First-principles data

formula  symmetry  method  result
tetragonal Ag2CuNTe4  I-42m  DFT (PBEsol)  unit-cell volume 400.0 Å³; number of atoms in the cell 16
rhombohedral InGeSb2  R-3m  hybrid DFT (HSE06)  cell volume V (hexagonal axes) 310.7 Å³; number of formula units Z 3
BaSeO4  F-43m  SevenNet-0 (machine-learned potential)  unit cell volume 454.7 Å³; number of formula units Z 4; volume per atom 18.95 Å³
triclinic La6MnBr10  P-1  r²SCAN+rVV10  volume of the conventional unit cell (17 atoms) 559.0 Å³
Ti5VGa2  Fmmm  DFT (PBEsol)  volume of the unit cell (Z = 8) 976.0 Å³
trigonal Cd6Te5Se  P31m  Stillinger-Weber (force field)  unit cell volume 394.2 Å³; number of atoms in the cell 12
alpha-beryllium dihydride  -  B3LYP  volume of the conventional unit cell 305.3 Å³; number of atoms in the cell 36
α-As2Te3  C2/m  DFT (PBE)  volume of the unit cell 617.0 Å³; number of atoms in the cell 20; volume per atom 30.85 Å³
SrPtGa2  R-3m  HISS  cell volume (hexagonal axes, Z = 3) 268.3 Å³
cubic YPo  Fm-3m  rev-vdW-DF2  cell volume (8 atoms) 253.4 Å³; volume per atom 31.67 Å³
tetragonal Ru3Mo3Ni2  P4mm  MACE-MPA-0 (machine-learned potential)  volume of the conventional unit cell 110.8 Å³; number of atoms in the cell 8; volume per atom 13.84 Å³
LiInAl2Cl8  P-3m1  r²SCAN+rVV10  conventional cell volume 345.5 Å³; number of atoms in the cell 12